tetragonal cuprous iodide by HSE06 with spin-orbit coupling => offset of the lowest direct bandgap above the fundamental bandgap (HSE06 hybrid functional with spin–orbit interaction) 0.00 eV, HSE06 energy gap without minus with spin-orbit interaction 0.28 eV